Calculated properties

When Sc2CoSi2 [C2/m] is calculated with DFT-r2SCAN, the unit cell volume is 321.0 Å³, the number of formula units Z is 4 and the volume per atom is 16.05 Å³. We ran TM on orthorhombic HfZrPd4 [Cmmm] and found that its unit cell volume is 200.8 Å³ and its number of formula units Z is 2. We ran rSCAN on trigonal LiLaSTe [P3m1] and found that its unit cell volume is 118.9 Å³ and its number of atoms in the cell is 4. When Ag2Sb2S3Te3 [Cm] is calculated with MACE-MPA-0 (machine-learned potential), the unit cell volume is 585.6 Å³, the number of atoms in the cell is 20 and the volume per atom is 29.28 Å³. We ran PBE0 on trigonal BeCO3 [P3_121] and found that its unit cell volume (15 atoms) is 131.0 Å³. We ran DFT-r2SCAN on tetragonal KLiTe [P4/nmm] and found that its unit cell volume (6 atoms) is 180.4 Å³ and its volume per atom is 30.06 Å³. We ran MS2 on ScPtSn [P-62m] and found that its unit cell volume (9 atoms) is 173.1 Å³. When Ta2Pd3Pt2 [C2/m] is calculated with DFT-r2SCAN, the unit cell volume (14 atoms) is 217.0 Å³. When rhombohedral W4Cr [R-3m] is calculated with DFT-r2SCAN, the unit cell volume (hexagonal axes) is 224.0 Å³ and the number of atoms in the cell is 15. We ran DFT-r2SCAN on tetragonal MnGeIrO6 [P-42_1m] and found that its unit cell volume (Z = 2) is 175.5 Å³ and its volume per atom is 9.750 Å³. When tetragonal Ca3PH2Br [P4/mmm] is calculated with DFT-r2SCAN, the unit cell volume is 174.4 Å³ and the number of formula units Z is 1. We ran r²SCAN+SOC on tetragonal LaAg2Ga2 [I4/mmm] and found that its unit cell volume is 210.5 Å³ and its number of atoms in the cell is 10. When rhombohedral BaTiO3 [R3m] is calculated with DFT-r2SCAN, the unit cell volume (hexagonal axes, 15 atoms) is 194.8 Å³. We ran r²SCAN+rVV10 on orthorhombic BaLuCuTe2Se [Cmcm] and found that its unit cell volume (24 atoms) is 671.0 Å³. When orthorhombic Na6HgTe4 [Imm2] is calculated with r²SCAN+rVV10, the unit cell volume (Z = 2) is 656.5 Å³. We ran DFT-PBEsol on cubic Cs2MnBr6 [Fm-3m] and found that its unit cell volume is 1170 Å³ and its number of atoms in the cell is 36.